Calculated properties

According to r2SCAN meta-GGA, Ba2Zn2B6O13 (P-1) has an elastic constant C44 of 15.6 GPa, an elastic constant C55 of 16.3 GPa, an elastic constant C66 of 52.3 GPa, an elastic constant C14 of 6.7 GPa, an elastic constant C15 of 14.8 GPa and an elastic constant C16 of 14.3 GPa. According to r2SCAN+U, Mo2(PO4)3 (P1) has an elastic constant C24 of 13.2 GPa, an elastic constant C25 of -13.9 GPa, an elastic constant C26 of 2.8 GPa, an elastic constant C34 of 7.9 GPa, an elastic constant C35 of -6.0 GPa and an elastic constant C36 of 0.6 GPa. At the r2SCAN meta-GGA level, Pt3B (P222_1) shows an elastic constant C44 of 34.4 GPa, an elastic constant C55 of 161 GPa and an elastic constant C66 of 43.6 GPa. At the r2SCAN meta-GGA level, La6Ir2O (P2_1/c) shows an elastic constant C11 of 77.8 GPa, an elastic constant C12 of 42.6 GPa, an elastic constant C13 of 37.3 GPa, an elastic constant C22 of 93.5 GPa, an elastic constant C23 of 38.6 GPa and an elastic constant C33 of 75.3 GPa. At the r2SCAN meta-GGA level, Sc6Ni5Pd (Cmmm) shows an elastic constant C11 of 182 GPa, an elastic constant C12 of 83.9 GPa, an elastic constant C13 of 86.8 GPa, an elastic constant C22 of 181 GPa, an elastic constant C23 of 86.2 GPa and an elastic constant C33 of 178 GPa. At the r2SCAN meta-GGA level, La3CO2 (Immm) shows an elastic constant C44 of 48.0 GPa, an elastic constant C55 of 76.2 GPa and an elastic constant C66 of 62.5 GPa. According to r2SCAN meta-GGA, Sc2Cu5Al5 (Pmmm) has an elastic constant C44 of 75.1 GPa, an elastic constant C55 of 86.1 GPa and an elastic constant C66 of 80.7 GPa. At the r2SCAN meta-GGA level, La4TiO4Se4 (C2/m) shows an elastic constant C44 of 40.5 GPa, an elastic constant C55 of 30.8 GPa, an elastic constant C66 of 32.6 GPa, an elastic constant C15 of 6.0 GPa, an elastic constant C25 of -1.7 GPa and an elastic constant C35 of 14.5 GPa. According to r2SCAN meta-GGA, Li4Ge3SiO10 (P1) has an elastic constant C24 of 0.8 GPa, an elastic constant C25 of -0.6 GPa, an elastic constant C26 of -0.4 GPa, an elastic constant C34 of 0.0 GPa, an elastic constant C35 of -1.3 GPa and an elastic constant C36 of 0.0 GPa. According to r2SCAN meta-GGA, Y2GeMoO8 (I-4) has an elastic constant C16 of -45.4 GPa. At the r2SCAN meta-GGA level, Ho3In5 (Cmcm) shows an elastic constant C11 of 112 GPa, an elastic constant C12 of 52.9 GPa, an elastic constant C13 of 42.9 GPa, an elastic constant C22 of 108 GPa, an elastic constant C23 of 34.3 GPa and an elastic constant C33 of 111 GPa. According to r2SCAN meta-GGA, Y3CrC3 (Cmcm) has an elastic constant C11 of 232 GPa, an elastic constant C12 of 83.5 GPa, an elastic constant C13 of 58.5 GPa, an elastic constant C22 of 219 GPa, an elastic constant C23 of 55.1 GPa and an elastic constant C33 of 277 GPa. According to r2SCAN meta-GGA, Zn2MnWN4 (I-42m) has an elastic constant C11 of 209 GPa, an elastic constant C12 of 122 GPa, an elastic constant C13 of 128 GPa, an elastic constant C33 of 207 GPa, an elastic constant C44 of 77.7 GPa and an elastic constant C66 of 79.0 GPa. At the r2SCAN meta-GGA level, Ni2PdSe4 (Fd-3m) shows an elastic constant C11 of 125 GPa, an elastic constant C12 of 86.4 GPa and an elastic constant C44 of 27.5 GPa. At the r2SCAN+rVV10 level, C13H13NO (P-1) shows an elastic constant C24 of -0.5 GPa, an elastic constant C25 of -3.6 GPa, an elastic constant C26 of -0.5 GPa, an elastic constant C34 of -1.2 GPa, an elastic constant C35 of 2.8 GPa and an elastic constant C36 of -0.6 GPa. At the r2SCAN+rVV10 level, Sr2In3Bi2 (C2/m) shows an elastic constant C11 of 62.0 GPa, an elastic constant C12 of 31.0 GPa, an elastic constant C13 of 16.5 GPa, an elastic constant C22 of 47.0 GPa, an elastic constant C23 of 31.1 GPa and an elastic constant C33 of 64.9 GPa.